Calculated properties

r²SCAN gives Ti$_2$MoRu (P4/mmm, #123) a real dielectric function ε$_1$(633 nm) of 6.8 and an imaginary permittivity ε″ at 633 nm of 29.

r²SCAN predicts that CuAuIn2S4 (Fmm2) (at 300 K) has a κ$_L$ along a in a single 100 nm grain of 3.2 W m-1 K-1, a phonon thermal conductivity in the b direction inside one 100 nm grain of 1.4 W m-1 K-1 and a κ$_L$ along c in a single 100 nm grain of 0.96 W m-1 K-1.

r²SCAN predicts that SrCa$_2$Cu$_2$Ge$_2$ (R$\bar{3}$m, #166) has an atomic volume of 23.5 A^3/atom.

r²SCAN gives Y$_2$PdMn$_3$In$_4$ (P$\bar{4}$m2, #115) a ⟨d$_{NN}$⟩ of 2.792 angstrom, a lattice parameter a of 4.289 angstrom, a lattice parameter c of 12.07 angstrom and an In-site bond distance averaged over the first neighbor shell of 2.731 angstrom.

r²SCAN gives BaAu$_2$Si (Pm, #6) a real dielectric function ε$_1$(633 nm) of 1.6 and an imaginary permittivity ε″ at 633 nm of 15.

r²SCAN+rVV10 gives TlGeSbSe$_3$ (P2$_1$/m, #11) an electric field gradient V$_{zz}$ at Tl of -9.99 ×10²¹ V/m², an EFG asymmetry (Tl) of 0.81, an electric field gradient V$_{zz}$ at Ge of -6.47 ×10²¹ V/m², an EFG asymmetry (Ge) of 0.26, an unsigned quadrupole coupling constant (QCC) of Ge of 30.6 MHz and a highest NQR transition frequency for Ge of 5.08 MHz.

r²SCAN predicts that M-erbium tantalate has an ε$_s$ of 18.6.

r²SCAN+U predicts that triclinic Mn2FeMoO6 (manganese iron molybdenum oxide) (P1, #1) has a 45 component of the elastic stiffness tensor in Voigt notation of -2.6 GPa, a 46 component of the elastic stiffness tensor in Voigt notation of -4.8 GPa and a 56 component of the elastic stiffness tensor in Voigt notation of -10.9 GPa.

r²SCAN+rVV10 with HSE06 band edges predicts that InSe (0001) (P6$_3$/mmc)/PbFCl-type NdOCl (001) (remark: 4f levels left out) has an E$_v$(InSe) - E$_v$(NdOCl) of 2.30 eV and an E$_c$(InSe) - E$_c$(NdOCl) of -2.51 eV.

r²SCAN predicts that AgSbOS (P2$_1$, #4) has an electron occupation of the 4d subshell per silver atom of 9.8, an occupied Ag 4d band centre relative to the VBM of -4.20 eV, an electron occupation of the 5s subshell per antimony atom of 1.6, an occupied Sb 5s band centre relative to the VBM of -8.26 eV, an electron occupation of the 5p subshell per antimony atom of 1.7 and an occupied Sb 5p band centre relative to the VBM of -4.77 eV.

r²SCAN predicts that LaTaN2Te (P4mm) (remark: without LO-TO splitting) has a maximum zone-center phonon frequency (no LO-TO splitting) of 558 cm⁻¹.

r²SCAN predicts that KHC4O4Cl2 (P1) has an electron density-of-states effective mass of 5.8 m_0, a conduction band effective density of states N$_c$ at 300 K of 3.5e+20 per cm³, a ΔE to next CB of 0.13 eV, a hole effective mass of 4.5 m_0, a DOS effective mass m*$_{DOS}$ (holes) of 6.1 m_0 and a N$_V$ (300 K) of 3.7e+20 per cm³.

HSE06 with spin–orbit coupling gives electrons in the conduction band of titanium dioxide(B) (C2/m, #12) a maximum power factor per unit relaxation time (PF/τ) at 300 K of 9.6 ×10¹⁰ W/(m K² s), a maximum power factor per unit relaxation time (PF/τ) at 600 K of 22 ×10¹⁰ W/(m K² s) and a maximum power factor per unit relaxation time (PF/τ) at 900 K of 30 ×10¹⁰ W/(m K² s).

HSE06 predicts that Ba$_4$Bi$_2$S (I4/mmm, #139) (under an applied pressure of 4.5 GPa) has a theoretical minimum direct band gap of 1.011 eV and a harmonic average of the effective mass of holes over crystal directions of 0.491 m_0.

r²SCAN+U and HSE06 gives vanadium(III) oxyfluoride (P2$_1$, #4) a largest longitudinal piezoelectric stress constant of 0.61 C/m2, a maximum d$_{33}$ over all directions of 4.4 pC/N, a maximum shear piezoelectric response d$_{shear}$ of 11.4 pC/N, a magnitude of d$_h$ of 0.1 pC/N, a highest longitudinal piezoelectric coefficient g of 36.0 mV m/N and a (k_t²)_max of 1.0 %.

r²SCAN gives Sr$_2$Pd$_4$GeSb$_3$ (P$\bar{4}$m2, #115) an electron occupation of the 5s subshell per antimony atom of 1.6, a centre of gravity of the occupied Sb 5s states with respect to the Fermi energy of -9.77 eV, an electron occupation of the 5p subshell per antimony atom of 3.7 and a centre of gravity of the occupied Sb 5p states with respect to the Fermi energy of -3.23 eV.

r²SCAN gives YCu8In3 (R3m) a heat of formation of -0.16 eV per atom.

r²SCAN predicts that YSc$_5$Au$_6$ (Immm, #71) has an average interband ε₂ between 800 and 2500 nm of 23.

r²SCAN predicts that Ti$_3$Ru$_4$Al (I4/mmm, #139) has a Drude plasma energy ħΩ_p of 4.15 eV, a root-mean-square Fermi velocity of 5.40 ×10⁵ m/s, a ρλ of 16.3 ×10⁻¹⁶ Ω m², a plasma frequency along the direction where it is lowest of 3.54 eV, a plasma frequency along the direction where it is highest of 4.43 eV and a ρ × λ (best axis) of 14.3 ×10⁻¹⁶ Ω m².

HSE06 gives Sc$_2$InGaN$_4$ (Cmmm, #65) (+3.6% (100) biaxial strain, out-of-plane dimension fixed) a theoretical E$_g$ of 0.83 eV.

r²SCAN+U+rVV10 gives TlMo$_2$O$_2$Cl$_7$ (Pmmn, #59) an electron occupation of the 6s subshell per thallium atom of 2.0, an occupied Tl 6s band centre relative to the VBM of -2.95 eV, an electron occupation of the 6p subshell per thallium atom of 0.5, an occupied Tl 6p band centre relative to the VBM of -2.35 eV, an electron occupation of the 4d subshell per molybdenum atom of 3.8 and an occupied Mo 4d band centre relative to the VBM of -4.05 eV.

r²SCAN gives RbPr$_2$LuRe$_2$O$_{12}$ (C2/c, #15) (remark: 4f levels left out) a theoretical E$_g$ of 1.78 eV.

r²SCAN gives Au3Ta on amorphous HfO2 (remark: a learned potential made the glass) a vacuum work function of the electrode cleaved from the insulator of 4.643 eV and a work of separation W$_{sep}$ without relaxation of 1.084 J/m².

r²SCAN+U predicts that rhombohedral K3CeCl6 (potassium cerium chloride) (R-3, #148) has a hull distance of 30 meV atom⁻¹ and a D$_{calc}$ of 2.20 g/cm³.

r²SCAN+rVV10 predicts that Ag$_3$Ga$_3$SiSe$_8$ (P$\bar{4}$, #81) has a Pugh's ratio B/G of 3.08, a longitudinal sound velocity of 3.67 km/s, a transverse sound velocity of 1.75 km/s, a mean sound speed of 1.97 km/s, a Θ$_D$ of 201 K and a theoretical minimum κ$_L$ of 0.47 W m-1 K-1.

r²SCAN+U shifted to the HSE06 gap gives CuMg$_{30}$NiO$_{32}$ (P4/mmm, #123) a zero-frequency electronic refractive index of 1.66, an electronic dielectric constant of 2.75, a 589 nm refractive index of 1.67, a birefringence Δn at long wavelengths of 0.006, a birefringence Δn at 589 nm of 0.007 and a V-number of 72.

r²SCAN gives Er2Re3Si5 (P4/mnc) an electron occupation of the 5d subshell per erbium atom of 2.3, a centre of gravity of the occupied Er 5d states with respect to the Fermi energy of -3.15 eV, an electron occupation of the 5d subshell per rhenium atom of 6.3, a centre of gravity of the occupied Re 5d states with respect to the Fermi energy of -2.89 eV, an electron occupation of the 3p subshell per silicon atom of 2.8 and a centre of gravity of the occupied Si 3p states with respect to the Fermi energy of -4.20 eV.

r²SCAN+D4 predicts that Ca$_2$SF$_2$ (P$\bar{3}$m1, #164) (+3% shear, axes [0001] and [1$\bar{1}$00]) has a lowest optical phonon frequency at Γ (imaginary shown as negative) of 154.5 cm⁻¹, a mean clamped-ion dielectric constant of 3.182 and a directionally averaged long-wavelength refractive index of 1.784.

r²SCAN gives Ruddlesden-Popper SrGd$_2$Al$_2$O$_7$ a net magnetization of 0.00 Bohr magnetons per atom.

r²SCAN+rVV10 gives RbLuTe$_2$ (P6$_3$/mmc, #194) a hole effective mass m$_h$* in the (001) plane of 0.39 m_0 and a hole effective mass along [001] of 38 m_0.

r²SCAN gives bridgmanite (magnesium metasilicate) (Pnma, #62) a root-mean-square displacement of magnesium atoms along a at 298 K of 0.065 angstrom, a root-mean-square displacement of magnesium atoms along b at 298 K of 0.078 angstrom, a square root of the c-axis mean-square displacement (MSD) of Mg at 298 K of 0.066 angstrom, a root-mean-square displacement of silicon atoms along a at 298 K of 0.049 angstrom, a root-mean-square displacement of silicon atoms along b at 298 K of 0.049 angstrom and a square root of the c-axis mean-square displacement (MSD) of Si at 298 K of 0.050 angstrom.

LDA gives Cs$_2$GeClBr$_5$ (I4mm, #107) a heat of formation of -1.50 eV per atom.